Calculated properties

At the vdW-DF-cx level, LaYO₃ [P3m1, No. 156] shows a cell volume of 74.09 Å³ and a number of atoms in the cell of 5.
At the PET-OMat-S (machine-learned potential) level, MoRuCuAl₆ [I4mm, No. 107] shows a cell volume of 310.2 Å³, a number of atoms in the cell of 18 and a volume per atom of 17.23 Å³.
According to r2SCAN+U, MgFe₂TiO₆ [R3, No. 146] has a cell volume (hexagonal axes) of 306.0 Å³ and a number of formula units Z of 3.
At the r2SCAN+rVV10 level, PbHfCSn [R3m, No. 160] shows a cell volume (hexagonal axes) of 554.7 Å³ and a number of atoms in the cell of 24.
At the DFT (PBE) level, CsSbF6 [R-3m] shows a cell volume (hexagonal axes) of 498.5 Å³ and a number of formula units Z of 3.
According to r2SCAN+D4, C₁₀H₈N₂S₂ [P2₁/c, No. 14] has a cell volume (44 atoms) of 468.6 Å³.
At the r2SCAN+U level, NiGeTeO₆ [P-31c, No. 163] shows a cell volume of 190.6 Å³ and a number of formula units Z of 2.
According to r2SCAN meta-GGA, RuPtRhAl₃ [Amm2, No. 38] has a cell volume (12 atoms) of 169.3 Å³.
According to N12, V₆CN₅ [Amm2, No. 38] has a cell volume of 216.8 Å³ and a number of atoms in the cell of 24.
According to GFN1-xTB (tight binding), h-BN has a cell volume of 36.76 Å³ and a number of atoms in the cell of 4.
At the DFT (PBEsol) level, Pb₅SnSe₆ [P2/m, No. 10] shows a cell volume (12 atoms) of 335.3 Å³ and a volume per atom of 27.94 Å³.
At the WC level, BaTiO₃ [R-3, No. 148] shows a cell volume (hexagonal axes) of 424.8 Å³, a number of formula units Z of 6 and a volume per atom of 14.16 Å³.
At the DFT (PBEsol) level, alpha-quartz GeO2 [P3121] shows a cell volume (Z = 3) of 122.2 Å³.
At the r2SCAN meta-GGA level, Sr5Ti5O13 [P-1] shows a cell volume of 300.4 Å³ and a number of atoms in the cell of 23.
At the r2SCAN+U level, AgCrO₄ [P-1, No. 2] shows a cell volume of 169.4 Å³ and a number of formula units Z of 2.
At the DFT (PBEsol) level, MnZn4 [Im-3m] (remark: not the ground state) shows a cell volume (Z = 2) of 178.5 Å³.